Simulation summary

Compound; Symmetry; Case; Method; Remark; Gaps to the conduction edge at other points (zone-boundary point k = (0.5, 0.5, 0.5)) [eV]
Cu3Sb0.75As0.25S4; I-42m; random mixed crystal; DFT-HSE06; The semilocal gap was 0.08 eV narrower at other k-points than at the end members' valleys, so the gap is too wide by about that; 0.76